Calculated properties

[r2SCAN with HSE06 band edges] SrCu2GeS4 in P3_221, trigonal, Li_Sr, growth conditions giving the lowest defect formation energy: E_f(q = 0, E_F = E_VBM) = 1.77 eV, E_f(q = -1, E_F = E_VBM) = 1.85 eV
[DFT-r2SCAN] SrBiO2I in Cmcm, orthorhombic, T/K = 300: 3rd-order/2nd-order force ratio in percent for thermal displacements with classical statistics = 17, percentage contribution of four-phonon processes to the scattering of heat-carrying phonons = 13, coherence contribution to lattice thermal conductivity in percent = 4
[r2SCAN+rVV10 with HSE06 band edges] Li3Sb(100) (Fm-3m)/GeAsSe(001) (Pnna): valence band step from GeAsSe to Li3Sb = 1.94 eV, conduction band step from GeAsSe to Li3Sb = 0.695 eV
[HSE06 + spin-orbit coupling] Sr5Bi3F in I4/mcm, electrons: maximum power factor divided by relaxation time at 600 K with a Seebeck coefficient magnitude of at least 100 μV/K = 18 ×10¹⁰ W/(m K² s)
[MACE-MPA-0 (machine-learned potential)] NiCo intermetallic in Pmma, orthorhombic, P = 9 GPa: cell volume per atom = 11 A^3/atom
[DFT-r2SCAN] Sc4In in I4/mmm: Sc 3d PDOS at E_F (states/eV/Sc atom) = 0.58, In 5s PDOS at E_F (states/eV/In atom) = 0.017, In 5p PDOS at E_F (states/eV/In atom) = 0.18
[r2SCAN+rVV10 shifted to the HSE06 gap] C12H13N3 in P-1, triclinic: calculated absorption onset energy minus bandgap = 0.27 eV, direct-transition absorption onset at α = 10 × 10⁴ cm⁻¹ = 3.51 eV, direct optical absorption coefficient α at λ = 589 nm = 0.00 per μm, ideal solar cell efficiency for a 0.5 μm thick absorber with direct absorption only = 1.5 %
[G0W0 from r2SCAN] VMo4Si3 in I4/mcm: τ_e at 2 eV (G₀W₀) = 5.7 fs, electron λ_inel (2 eV, G₀W₀) = 1.3 nm, electron λ_inel (5 eV, G₀W₀) = 0.6 nm, G0W0 hole lifetime at 2 eV = 7.4 fs, hole λ_inel (2 eV, G₀W₀) = 1.5 nm
[r2SCAN + spin-orbit coupling] Tl2TcBr5Cl in I4mm, tetragonal: orbital moment per Cl atom (M ∥ c) = 0.000 Bohr magnetons, m_orb(Cl) for M ∥ a = 0.002 Bohr magnetons
[SevenNet-0+D3(BJ) (machine-learned potential)] GeH2ClI in Pna2_1, orthorhombic: cell volume per atom = 26 A^3/atom
[DFT-r2SCAN] Y2Rh5Ge2Bi in P4/mbm, tetragonal: electric field gradient (EFG) V_zz at bismuth nuclei = 1.89 ×10²¹ V/m², asymmetry parameter of the electric field gradient at Bi = 0.00, absolute value of eQV_zz/h at the bismuth nucleus = 19.2 MHz, highest pure quadrupole resonance frequency of bismuth = 3.21 MHz
[DFT-HSE06] beta-trisilicon tetranitride, nearest-neighbor Ti_Si–Mg_Si pair (remark: some electrons of Mg_Si–Ti_Si(-3) may be the host's own): magnetic moment (q = -3) = 1 Bohr magnetons
[DFT-r2SCAN] Ti2AuC MAX phase (remark: metallic, and in good metals electrons carry most of the heat): electronic thermal conductivity κ_e at 300 K estimated using the Wiedemann-Franz law = 14 W m-1 K-1, Pugh's ratio B/G = 2.56, compressional wave velocity = 5.35 km s⁻¹, transverse acoustic velocity = 2.71 km s⁻¹, average sound speed v_avg = 3.04 km s⁻¹, Debye temperature θ_D = 377 K, minimal lattice thermal conductivity (k_min) = 1.0 W m-1 K-1
[DFT-HSE06] indium gallium zinc oxide in P2/m, monoclinic, nearest-neighbor H_i–Sn_Ga pair, long-range-ordered alloy: (0/2+) defect level above the top of the valence band = 2.85 eV, (0/2+) defect level below the bottom of the conduction band = 0.13 eV
[PET-OMat-S (machine-learned potential)] Ca2AuZn2 intermetallic in Immm, orthorhombic: lowest Γ-point phonon frequency excluding acoustic modes (imaginary reported as negative) = 40.46 1/cm
[DFT-HSE06] Sr2MgPt3Sb4 in P-4m2: calculated energy gap = 0.0 eV
[r2SCAN shifted to the HSE06 gap] bismuth magnesium niobium oxide Bi6MgNb3O18 in P1, triclinic: long-wavelength limit of the optical refractive index n_∞ = 2.46, ε_∞ = 6.03, n(589 nm) = 2.63, Δn (long-wavelength limit) = 0.134, optical birefringence at 589 nm = 0.337, direct-transition absorption onset at α = 1 × 10⁴ cm⁻¹ = 1.03 eV
[DFT-r2SCAN] MnSe in Amm2: maximum local spin magnetic moment μ_spin within a sphere = 4.25 Bohr magnetons
[DFT-r2SCAN] strontium palladium silicide Sr2Pd2Si in C2/c, monoclinic: mean Bader effective charge Q_B of Sr = 1.32 e, mean Bader effective charge Q_B of Pd = -1.14 e, mean Bader effective charge Q_B of Si = -0.36 e
[DFT-r2SCAN] Ru2NbAl intermetallic in P4/mmm, tetragonal: plasma frequency ω_p = 3.87 eV, √⟨v_F²⟩ = 5.56 ×10⁵ m/s, ρλ = 21.2 ×10⁻¹⁶ Ω m², lowest plasma frequency ω_p = 2.68 eV, maximum plasma energy ħω_p = 4.35 eV, resistivity × MFP along the best axis = 17.3 ×10⁻¹⁶ Ω m²
[r2SCAN + spin-orbit coupling] rhodium tin telluride RhSnTe in P2_1/c, monoclinic (remark: The undoped crystal's own electrons and holes change the coefficient by 10 μV/K or more up to 10¹⁸ per cm³ at 300 K, up to 10¹⁹ at 600 K and up to 10²⁰ at 900 K, and the second set's often at heavier doping and lower temperature too. Those values hang on the gap, and on giving electrons and holes the same relaxation time. r2SCAN usually makes a gap too narrow. HSE06 gives these bands a gap of 0.49 eV): ratio of electrical conductivity to relaxation time along the highest-conductivity axis at 300 K without doping = 0.028 ×10¹⁸ per Ω m s, ratio of electrical conductivity to relaxation time along the highest-conductivity axis at 600 K without doping = 0.68 ×10¹⁸ per Ω m s, ratio of electrical conductivity to relaxation time along the highest-conductivity axis at 900 K without doping = 2.9 ×10¹⁸ per Ω m s, second-largest principal value of intrinsic σ/τ at 300 K = 0.014 ×10¹⁸ per Ω m s, second-largest principal value of intrinsic σ/τ at 600 K = 0.53 ×10¹⁸ per Ω m s, second-largest principal value of intrinsic σ/τ at 900 K = 2.7 ×10¹⁸ per Ω m s
[DFT-r2SCAN] Y2MgCu2 intermetallic in P4/mbm, tetragonal, (2 0 1)-oriented surface, Cu termination above Y: mean in-plane tensile surface stress = 0.5 N/m
[PET-OMat-S (machine-learned potential)] Mg2HfIn in P4/mmm: heat of formation = -0.1 eV atom⁻¹
[DFT-r2SCAN] HgAsP in R3m, rhombohedral: Kurtz–Perry effective second-harmonic generation coefficient d_KP = 91.5 pm/V, maximum second-order NLO coefficient d for co-polarized fundamental and SH waves = 137 pm/V, Miller's delta = 0.049 pm/V
[DFT-r2SCAN] lithium neptunium vanadium selenide Li4Np3VSe8 in R-3m, rhombohedral: magnetic moment per atom = 0.9 Bohr magnetons per atom
[DFT-r2SCAN] YTaGa intermetallic in P4/nmm, tetragonal: electronic DOS in a window of about ±0.2 eV centered on the Fermi energy = 0.484 states/eV per atom
[vdW-DF3-opt1] CaLaCu2Pb2 in P-3m1: cell volume per atom = 24 A^3/atom
[DFT-HSE06] LiInP2Se6 in C2, monoclinic: calculated energy gap = 2.0 eV
[MACE-MPA-0 (machine-learned potential)] barium zinc aluminum silicide BaZnAlSi2 in I-4m2, tetragonal (remark: doubtful: it relaxed to a cell whose proportions differ from the given one's by over 8%): incompressibility = 49 GPa
[r2SCAN+rVV10 with the gap of HSE06, with independent particles] rock-salt PrN in Fm-3m: k_film(365 nm) = 1.01, real part of the film's complex refractive index at 365 nm = 2.43
[r2SCAN+rVV10] silver niobium selenide Ag3NbSe4 in P-43m, cubic: one-dimensional r.m.s. amplitude of vibration of silver atoms at 298 K = 0.181 Å, one-dimensional r.m.s. amplitude of vibration of niobium atoms at 298 K = 0.110 Å, one-dimensional r.m.s. amplitude of vibration of selenium atoms at 298 K = 0.147 Å
[DFT-HSE06] In5N2PAs2 in Imm2, (100) surface, 7.8 Å film (remark: doubtful: it includes the strain energy of another functional's geometry): surface formation energy = 0.5 J/m²